Computed values

CaLa8Ir4 intermetallic (C2/m) by r2SCAN → E_hull 8 meV/atom, cohesive energy of the solid 5.39 eV/atom, density of states at the Fermi level 0.78 per eV per atom, unrenormalised electronic heat capacity coefficient 23.9 mJ/(mol K²), mass density 6.97 g/cc, formation energy with SOC -0.598 eV/atom
Mg5Pt6Cu intermetallic (Immm) by r2SCAN → E_hull 6 meV/atom, cohesive energy of the solid 4.67 eV/atom, density of states at the Fermi level 0.27 per eV per atom, unrenormalised electronic heat capacity coefficient 7.6 mJ/(mol K²), mass density 12.45 g/cc, formation energy with SOC -0.760 eV/atom
Ti2CrNi9 intermetallic (P4/mmm) by r2SCAN → E_hull 28 meV/atom, cohesive energy of the solid 4.84 eV/atom, density of states at the Fermi level 0.72 per eV per atom, unrenormalised electronic heat capacity coefficient 20.3 mJ/(mol K²), mass density 8.30 g/cc
BaRh2In3 (Cmcm) by r2SCAN → E_hull 2 meV/atom, cohesive energy of the solid 3.92 eV/atom, density of states at the Fermi level 0.45 per eV per atom, unrenormalised electronic heat capacity coefficient 6.42 mJ/(mol K²), mass density 8.06 g/cc
iron silicide Fe3Si (Immm) by r2SCAN → E_hull 33 meV/atom, cohesive energy of the solid 4.85 eV/atom, density of states at the Fermi level 0.51 per eV per atom, unrenormalised electronic heat capacity coefficient 4.80 mJ/(mol K²), mass density 7.09 g/cc [measured: Fe3Si (cubic, Fm-3m): density 7.23 g/cm³]
TmPdGe (Imm2) by r2SCAN → E_hull 0.0 meV/atom, density of states at the Fermi level 0.34 per eV per atom, unrenormalised electronic heat capacity coefficient 2.40 mJ/(mol K²), mass density 10.29 g/cc
TiTa2Te4 (C2/m) by r2SCAN → E_hull 42 meV/atom, cohesive energy of the solid 4.76 eV/atom, density of states at the Fermi level 0.37 per eV per atom, unrenormalised electronic heat capacity coefficient 6.09 mJ/(mol K²), mass density 8.93 g/cc, formation energy with SOC -0.516 eV/atom
TaFeNi14 (P4/mmm) by r2SCAN → E_hull 48 meV/atom, cohesive energy of the solid 4.93 eV/atom, density of states at the Fermi level 1.14 per eV per atom, unrenormalised electronic heat capacity coefficient 43.0 mJ/(mol K²), mass density 9.97 g/cc, formation energy with SOC -0.073 eV/atom
hafnium vanadium silicide HfVSi (I4/mmm) by r2SCAN → E_hull 18 meV/atom, cohesive energy of the solid 6.00 eV/atom, density of states at the Fermi level 0.41 per eV per atom, unrenormalised electronic heat capacity coefficient 2.91 mJ/(mol K²), mass density 8.95 g/cc, formation energy with SOC -0.767 eV/atom
TiAgIn2 intermetallic (P4/mmm) by r2SCAN → E_hull 63 meV/atom, cohesive energy of the solid 3.22 eV/atom, density of states at the Fermi level 0.43 per eV per atom, unrenormalised electronic heat capacity coefficient 4.00 mJ/(mol K²), mass density 8.27 g/cc
TiW2Cr intermetallic (F-43m) by r2SCAN → E_hull 119 meV/atom, cohesive energy of the solid 5.96 eV/atom, density of states at the Fermi level 0.88 per eV per atom, unrenormalised electronic heat capacity coefficient 8.28 mJ/(mol K²), mass density 12.94 g/cc, formation energy with SOC 0.081 eV/atom
thallium neptunium plutonium selenide Tl3Np3PuSe8 (R-3m) by r2SCAN+rVV10 → E_hull 24 meV/atom, cohesive energy of the solid 4.55 eV/atom, density of states at the Fermi level 0.48 per eV per atom, unrenormalised electronic heat capacity coefficient 17.1 mJ/(mol K²), mass density 7.78 g/cc, formation energy with SOC -1.354 eV/atom
NiCu2Sn4 (C2/m) by r2SCAN → E_hull 52 meV/atom, cohesive energy of the solid 3.66 eV/atom, density of states at the Fermi level 0.33 per eV per atom, unrenormalised electronic heat capacity coefficient 5.39 mJ/(mol K²), mass density 8.28 g/cc, formation energy with SOC -0.013 eV/atom
manganese cobalt ruthenium arsenide Mn3Co2RuAs3 (Amm2) by r2SCAN → E_hull 46 meV/atom, cohesive energy of the solid 4.09 eV/atom, density of states at the Fermi level 0.48 per eV per atom, unrenormalised electronic heat capacity coefficient 10.17 mJ/(mol K²), mass density 8.19 g/cc
PdV2Te6 (C2/m) by r2SCAN+rVV10 → E_hull 156 meV/atom, cohesive energy of the solid 3.58 eV/atom, density of states at the Fermi level 0.27 per eV per atom, unrenormalised electronic heat capacity coefficient 5.76 mJ/(mol K²), mass density 7.06 g/cc, formation energy with SOC -0.319 eV/atom
CaIr2Al2 intermetallic (P4/nmm) by r2SCAN → E_hull 31 meV/atom, cohesive energy of the solid 5.54 eV/atom, density of states at the Fermi level 0.32 per eV per atom, unrenormalised electronic heat capacity coefficient 3.75 mJ/(mol K²), mass density 8.81 g/cc, formation energy with SOC -0.811 eV/atom
Y4Ir2Ag intermetallic (R-3m) by r2SCAN → E_hull 18 meV/atom, cohesive energy of the solid 5.49 eV/atom, density of states at the Fermi level 0.64 per eV per atom, unrenormalised electronic heat capacity coefficient 10.50 mJ/(mol K²), mass density 8.61 g/cc, formation energy with SOC -0.686 eV/atom
Sr3Ag2Au4 (C2/m) by r2SCAN → E_hull 8 meV/atom, cohesive energy of the solid 3.40 eV/atom, density of states at the Fermi level 0.31 per eV per atom, unrenormalised electronic heat capacity coefficient 6.57 mJ/(mol K²), mass density 9.19 g/cc, formation energy with SOC -0.634 eV/atom
magnesium nickel germanide Mg2NiGe2 (C2/m) by r2SCAN → E_hull 37 meV/atom, cohesive energy of the solid 3.45 eV/atom, density of states at the Fermi level 0.30 per eV per atom, unrenormalised electronic heat capacity coefficient 3.55 mJ/(mol K²), mass density 5.00 g/cc
TiNi9In2 intermetallic (P4/mmm) by r2SCAN → E_hull 42 meV/atom, cohesive energy of the solid 4.47 eV/atom, density of states at the Fermi level 0.79 per eV per atom, unrenormalised electronic heat capacity coefficient 22.4 mJ/(mol K²), mass density 9.14 g/cc
Ca3RhSn (Fmmm) by r2SCAN → E_hull 97 meV/atom, cohesive energy of the solid 3.51 eV/atom, density of states at the Fermi level 0.33 per eV per atom, unrenormalised electronic heat capacity coefficient 3.90 mJ/(mol K²), mass density 4.29 g/cc, formation energy with SOC -0.521 eV/atom
CaNiAl3 intermetallic (P2_1/m) by r2SCAN → E_hull 38 meV/atom, cohesive energy of the solid 3.96 eV/atom, density of states at the Fermi level 0.42 per eV per atom, unrenormalised electronic heat capacity coefficient 5.00 mJ/(mol K²), mass density 3.33 g/cc
YRhIn intermetallic (Pnma) by r2SCAN → E_hull 0.0 meV/atom, cohesive energy of the solid 4.83 eV/atom, density of states at the Fermi level 0.51 per eV per atom, unrenormalised electronic heat capacity coefficient 3.57 mJ/(mol K²), mass density 8.03 g/cc
Sr3Zn2In3 intermetallic (Cmcm) by r2SCAN → E_hull 23 meV/atom, cohesive energy of the solid 2.40 eV/atom, density of states at the Fermi level 0.68 per eV per atom, unrenormalised electronic heat capacity coefficient 12.80 mJ/(mol K²), mass density 5.31 g/cc
Y2MgIn (P4/mmm) by r2SCAN → E_hull 13 meV/atom, cohesive energy of the solid 3.49 eV/atom, density of states at the Fermi level 0.78 per eV per atom, unrenormalised electronic heat capacity coefficient 7.32 mJ/(mol K²), mass density 4.92 g/cc
ordered SrIn0.25Al0.75 (Pmm2) by r2SCAN → E_hull 60 meV/atom, cohesive energy of the solid 2.84 eV/atom, density of states at the Fermi level 0.75 per eV per atom, unrenormalised electronic heat capacity coefficient 3.52 mJ/(mol K²), mass density 3.28 g/cc
FrV2Cl8 (C2/m) by r2SCAN+U+rVV10 → E_hull 87 meV/atom, density of states at the Fermi level 0.64 per eV per atom, unrenormalised electronic heat capacity coefficient 16.7 mJ/(mol K²), mass density 2.90 g/cc, formation energy with SOC -1.471 eV/atom
ZrNb2V9 intermetallic (R-3m) by r2SCAN → E_hull 104 meV/atom, cohesive energy of the solid 4.98 eV/atom, density of states at the Fermi level 1.16 per eV per atom, unrenormalised electronic heat capacity coefficient 32.8 mJ/(mol K²), mass density 6.65 g/cc
Mn3Fe (Immm) by r2SCAN → E_hull 47 meV/atom, cohesive energy of the solid 3.54 eV/atom, density of states at the Fermi level 0.76 per eV per atom, unrenormalised electronic heat capacity coefficient 7.12 mJ/(mol K²), mass density 7.28 g/cc
TiTa3Nb6 intermetallic (P2_1/m) by r2SCAN → E_hull 24 meV/atom, cohesive energy of the solid 6.69 eV/atom, density of states at the Fermi level 1.36 per eV per atom, unrenormalised electronic heat capacity coefficient 32.0 mJ/(mol K²), mass density 10.63 g/cc, formation energy with SOC 0.018 eV/atom
Sr2In3Bi3 intermetallic (Pmmm) by r2SCAN+rVV10 → E_hull 72 meV/atom, cohesive energy of the solid 2.93 eV/atom, density of states at the Fermi level 0.37 per eV per atom, unrenormalised electronic heat capacity coefficient 7.04 mJ/(mol K²), mass density 7.92 g/cc, formation energy with SOC -0.507 eV/atom
MgPd2Au (P4/mmm) by r2SCAN → E_hull 0.0 meV/atom, cohesive energy of the solid 3.87 eV/atom, density of states at the Fermi level 0.43 per eV per atom, unrenormalised electronic heat capacity coefficient 4.04 mJ/(mol K²), mass density 11.39 g/cc, formation energy with SOC -0.546 eV/atom